Compound	Space group	Functional	Result
hexagonal HfTiBS	P6₃mc	r2SCAN meta-GGA	unit cell volume 116.8 Å³; number of formula units Z 2; volume per atom 14.60 Å³
Na2BaPbCl6	R3	r2SCAN+rVV10	unit cell volume (hexagonal axes) 847.5 Å³; number of atoms in the cell 30
monoclinic ZrTiGe₂Si₂	P2	MACE-MPA-0 (machine-learned potential)	unit cell volume 193.7 Å³; number of formula units Z 2
orthorhombic GaAlIn₂NAs₃	Pmm2	GGA-PBEsol	unit cell volume 174.4 Å³; number of atoms in the cell 8; volume per atom 21.80 Å³
CaPdSn6	P4/mmm	revTPSS	unit cell volume 217.9 Å³; number of formula units Z 1
rhombohedral CaFeMoSb₂(PO₄)₆	R3	r2SCAN+U	unit cell volume (hexagonal axes, 105 atoms) 1362 Å³
cubic Pb₂MnWO₆	Fm3̄m	r2SCAN+U	unit cell volume 531.6 Å³; number of formula units Z 4
Lu6P3TeSe2	C2/m	HSE06 hybrid DFT	unit cell volume (24 atoms) 542.9 Å³
MgBCH	Pmn21	r2SCAN meta-GGA	unit cell volume (Z = 2) 75.44 Å³
trigonal SnSi₃	P3̄m1	GFN1-xTB (tight binding)	unit cell volume 193.0 Å³; number of atoms in the cell 8
Y2PdGe2	P4/mbm	r2SCAN+SOC	unit cell volume (Z = 2) 206.2 Å³
Ti5In2Sb	I4/mmm	r2SCAN meta-GGA	unit cell volume (16 atoms) 292.9 Å³
cubic Ta₂O₅	Fm3̄m	HSE06 hybrid DFT	unit cell volume (112 atoms) 1794 Å³; volume per atom 16.02 Å³
PtGe3Se3Te	P4/mmm	GGA-PBEsol	unit cell volume 167.2 Å³; number of formula units Z 1
trigonal NaLi₂AcP₂	P3̄m1	PET-OMat-S+D3(BJ) (machine-learned potential)	unit cell volume 112.3 Å³; number of atoms in the cell 6
tetragonal MgZn₄SSe₄	I4̄m2	GGA-PBEsol	unit cell volume 448.8 Å³; number of formula units Z 2; volume per atom 22.44 Å³